At the r²SCAN level, the (110) surface of Hf2ZrGe2 (P4/mbm) shows a surface energy per unit area of 2.08 J m⁻². According to r²SCAN, the (310) surface of Cs4BaI5 (I4/m) has a surface energy per unit area of 0.11 J m⁻². At the r²SCAN level, the TaFe2(10-11) surface (P6_3/mmc) shows a surface energy per unit area of 2.97 J m⁻². According to HSE, the Ti5Sb3(101) surface (I4/mcm) (9.6 Å film) (remark: doubtful: it includes the strain energy of another functional's geometry) has a surface energy per unit area of 0.95 J m⁻². According to r²SCAN, the wolframite-type magnesium molybdate(111) surface has a surface energy per unit area of 0.76 J m⁻². At the r2SCAN+rVV10 level, the Cu2InGaS4(102) surface (I-4) shows a surface energy per unit area of 0.74 J m⁻². According to r2SCAN+rVV10, the Rb2TeSe4(100) surface (C2/m) has a surface energy per unit area of 0.31 J m⁻². At the r2SCAN+U level, the MgNiGeO4(001) surface (Imma) shows a surface energy per unit area of 1.68 J m⁻². At the r²SCAN level, the calcium gallate(110) surface (Pna2_1) shows a surface energy per unit area of 0.95 J m⁻². At the r²SCAN level, the CaMg4Zn(001) surface (Pmma) shows a surface energy per unit area of 0.72 J m⁻². According to r²SCAN, the (001) surface of Fe3Co5 (Cmmm) has a surface energy per unit area of 2.55 J m⁻². At the r²SCAN level, the (100) surface of SmPt4In (F-43m) (ending in half a plane of Sm over 2 Pt) shows a surface energy per unit area of 1.37 J m⁻².